{"formula": "V5Cr4Mn", "sg": "P4/mmm", "xc": "DFT-r2SCAN", "unscreened free-electron (Drude) plasma energy [eV]": 5.29, "minimum unscreened plasma energy over polarizations [eV]": 4.35, "energy of the lowest-lying plasmon [eV]": 10.37, "solar absorptance at zero transmittance [%]": 43, "visible light transmittance of a 10 nm film [%]": 15, "hyperbolic window width [eV]": 0.00}
{"formula": "hexagonal cesium molybdenum selenide CsMo3Se3", "sg": "#176", "xc": "r2SCAN+rVV10", "unscreened free-electron (Drude) plasma energy [eV]": 1.67, "minimum unscreened plasma energy over polarizations [eV]": 0.01, "energy of the lowest-lying plasmon [eV]": 0.79, "interband threshold energy Eib [eV]": 1.96, "width of the transparent window on the high-energy side of the plasmon [eV]": 1.17, "solar absorptance at zero transmittance [%]": 66}
{"formula": "orthorhombic Rh-Zn-Ga compound Rh2Zn5Ga", "sg": "#55", "xc": "DFT-r2SCAN", "unscreened free-electron (Drude) plasma energy [eV]": 5.41, "minimum unscreened plasma energy over polarizations [eV]": 5.03, "energy of the lowest-lying plasmon [eV]": 14.86, "plasmonic quality factor −ε1/ε2 at 633 nm": 0.65, "solar absorptance at zero transmittance [%]": 35, "visible light transmittance of a 10 nm film [%]": 43}
{"formula": "tetragonal Mo-Ga compound Mo2Ga", "sg": "#139", "xc": "DFT-r2SCAN", "unscreened free-electron (Drude) plasma energy [eV]": 5.10, "minimum unscreened plasma energy over polarizations [eV]": 4.85, "energy of the lowest-lying plasmon [eV]": 16.55, "solar absorptance at zero transmittance [%]": 46, "visible light transmittance of a 10 nm film [%]": 16, "hyperbolic window width [eV]": 0.00}
{"formula": "Sr3In2Si2", "sg": "Immm", "xc": "DFT-r2SCAN", "unscreened free-electron (Drude) plasma energy [eV]": 2.41, "minimum unscreened plasma energy over polarizations [eV]": 0.91, "energy of the lowest-lying plasmon [eV]": 0.69, "interband threshold energy Eib [eV]": 0.70, "width of the transparent window on the high-energy side of the plasmon [eV]": 0.01, "solar absorptance at zero transmittance [%]": 58}
{"formula": "tetragonal niobium iridium silicide Nb2IrSi2", "sg": "#127", "xc": "DFT-r2SCAN", "unscreened free-electron (Drude) plasma energy [eV]": 2.85, "minimum unscreened plasma energy over polarizations [eV]": 2.66, "energy of the lowest-lying plasmon [eV]": 21.19, "solar absorptance at zero transmittance [%]": 49, "visible light transmittance of a 10 nm film [%]": 20, "hyperbolic window width [eV]": 0.00}
{"formula": "Sr3Pd3Zn", "sg": "Cmcm", "xc": "DFT-r2SCAN", "unscreened free-electron (Drude) plasma energy [eV]": 3.20, "minimum unscreened plasma energy over polarizations [eV]": 2.99, "energy of the lowest-lying plasmon [eV]": 7.10, "plasmonic quality factor −ε1/ε2 at 633 nm": 0.31, "solar absorptance at zero transmittance [%]": 42, "visible light transmittance of a 10 nm film [%]": 43}
{"formula": "monoclinic potassium palladium phosphide KPd2P2", "sg": "#12", "xc": "DFT-r2SCAN", "unscreened free-electron (Drude) plasma energy [eV]": 3.46, "minimum unscreened plasma energy over polarizations [eV]": 0.51, "energy of the lowest-lying plasmon [eV]": 13.86, "interband threshold energy Eib [eV]": 0.69, "solar absorptance at zero transmittance [%]": 63, "visible light transmittance of a 10 nm film [%]": 34}
{"formula": "monoclinic Sc4AsTe2Se", "sg": "#10", "xc": "DFT-r2SCAN", "unscreened free-electron (Drude) plasma energy [eV]": 3.22, "minimum unscreened plasma energy over polarizations [eV]": 2.27, "energy of the lowest-lying plasmon [eV]": 17.27, "solar absorptance at zero transmittance [%]": 58, "visible light transmittance of a 10 nm film [%]": 54, "hyperbolic window width [eV]": 0.52}
{"formula": "hexagonal CaRh6SiAs3", "sg": "#187", "xc": "DFT-r2SCAN", "unscreened free-electron (Drude) plasma energy [eV]": 3.22, "minimum unscreened plasma energy over polarizations [eV]": 2.97, "energy of the lowest-lying plasmon [eV]": 19.86, "solar absorptance at zero transmittance [%]": 46, "visible light transmittance of a 10 nm film [%]": 22, "hyperbolic window width [eV]": 0.00}
{"formula": "orthorhombic ytterbium germanide Yb2Ge", "sg": "#62", "xc": "DFT-r2SCAN", "unscreened free-electron (Drude) plasma energy [eV]": 1.10, "minimum unscreened plasma energy over polarizations [eV]": 0.87, "energy of the lowest-lying plasmon [eV]": 13.08, "solar absorptance at zero transmittance [%]": 54, "visible light transmittance of a 10 nm film [%]": 25, "hyperbolic window width [eV]": 0.00}
{"formula": "YbH2", "sg": "Fm-3m", "xc": "DFT-r2SCAN", "unscreened free-electron (Drude) plasma energy [eV]": 3.29, "minimum unscreened plasma energy over polarizations [eV]": 3.23, "energy of the lowest-lying plasmon [eV]": 2.02, "width of the transparent window on the high-energy side of the plasmon [eV]": 0.00, "plasmonic quality factor −ε1/ε2 at 633 nm": 0.19, "solar absorptance at zero transmittance [%]": 59}
{"formula": "orthorhombic Y-Au-Ga compound Y4AuGa3", "sg": "#25", "xc": "DFT-r2SCAN", "unscreened free-electron (Drude) plasma energy [eV]": 2.74, "minimum unscreened plasma energy over polarizations [eV]": 1.55, "energy of the lowest-lying plasmon [eV]": 13.31, "plasmonic quality factor −ε1/ε2 at 633 nm": 0.14, "solar absorptance at zero transmittance [%]": 46, "visible light transmittance of a 10 nm film [%]": 38}
{"formula": "rhombohedral Sc-Pt-Zn compound Sc2Pt2Zn15", "sg": "#166", "xc": "DFT-r2SCAN", "unscreened free-electron (Drude) plasma energy [eV]": 4.28, "minimum unscreened plasma energy over polarizations [eV]": 3.91, "energy of the lowest-lying plasmon [eV]": 13.17, "plasmonic quality factor −ε1/ε2 at 633 nm": 0.42, "solar absorptance at zero transmittance [%]": 33, "visible light transmittance of a 10 nm film [%]": 28}
{"formula": "ZrPd9Ga2", "sg": "P4/mmm", "xc": "DFT-r2SCAN", "unscreened free-electron (Drude) plasma energy [eV]": 3.41, "minimum unscreened plasma energy over polarizations [eV]": 2.93, "solar absorptance at zero transmittance [%]": 40, "visible light transmittance of a 10 nm film [%]": 12, "hyperbolic window width [eV]": 0.00, "mean ε2 over 800–2500 nm (interband only, no Drude term)": 35}
{"formula": "TiRuPt", "sg": "Cm", "xc": "DFT-r2SCAN", "unscreened free-electron (Drude) plasma energy [eV]": 4.11, "minimum unscreened plasma energy over polarizations [eV]": 3.19, "energy of the lowest-lying plasmon [eV]": 12.12, "solar absorptance at zero transmittance [%]": 38, "visible light transmittance of a 10 nm film [%]": 10, "hyperbolic window width [eV]": 0.00}